Calculated properties

crystal; space group; system; theory; remark; result
RaAgSCl; No. 129; -; TASK; -; hole effective mass (harmonic mean over directions) 1.907 m_e
MnPt2; No. 71; -; PBEsol+SOC; not the ground state; net magnetic moment μ 1.21 μB/atom
Ba2V2O7; P-1; at 300 K; r2SCAN; -; "lattice thermal conductivity κL in the a direction 1.1 W/mK; κ_lat (b axis) 1.0 W/mK; κL along c 1.2 W/mK"
FeRu3Ga12; No. 38; +3.6% biaxial strain in the (001) plane; HISS; -; softest optical mode frequency at q = 0 (negative if unstable) 67.10 cm-1
Ti2Fe3Ge; No. 194; -; r2SCAN; metallic, and in good metals electrons carry most of the heat; "bulk-to-shear modulus ratio 1.53; speed of longitudinal sound waves 6.32 km/s; transverse elastic wave velocity vt 3.74 km/s; average elastic wave velocity vm 4.14 km/s; Debye temp. 519 K; glass limit of κ_lat 1.4 W/mK"
Rb2BiSbO4; No. 5; +3% uniaxial strain along [100]; HSE06; -; calculated Eg (direct) 2.990 eV
TiSi3O8; No. 10; +1% biaxial strain in the (001) plane; PBE0; -; calculated E_gap 3.58 eV
La2CuPuS5; No. 36; -; HSE06; -; calculated Eg^dir 0.39 eV
CoIr3Ga4; No. 139; -; r2SCAN; -; formation energy -0.39 eV/atom
Ag2InGaO4; P-3m1; -; r2SCAN; -; "gallium 4s occupation number per atom 0.6; gallium 4s band centre (filled states only, valence band top at zero) -6.34 eV; gallium 4p occupation number per atom 0.8; gallium 4p band centre (filled states only, valence band top at zero) -4.25 eV; oxygen 2p occupation number per atom 5.0; oxygen 2p band centre (filled states only, valence band top at zero) -3.35 eV"
Sc5Ni2; C2/c; -; r2SCAN with the coupling to phonons; -; γ (r2SCAN) 36.25 mJ/(mol K²)
SrCaZn4; No. 216; -; r2SCAN; -; "reflectance at a wavelength of 450 nm 71 %; reflectance at a wavelength of 550 nm 67 %; reflectance at a wavelength of 633 nm 81 %; reflectance at a wavelength of 650 nm 82 %"
ZnNiPtO4; Imma; -; r2SCAN+U; -; bulk modulus 177 GPa
Ga3AlO6; No. 148; -; r2SCAN; -; "average net Bader charge per Ga atom 2.01 e; average net Bader charge per Al atom 2.59 e; average net Bader charge per O atom -1.43 e"
C8H22I6N2; No. 2; -; r2SCAN+rVV10; -; "energy above the convex hull 42 meV/atom; crystal binding energy relative to isolated atoms 3.70 eV/atom; calculated density 2.96 g/cm^3; formation energy per atom including spin-orbit coupling -0.238 eV/atom"
CdMgSTe; No. 25; -; r2SCAN; -; cell volume per atom 28.8 A^3/atom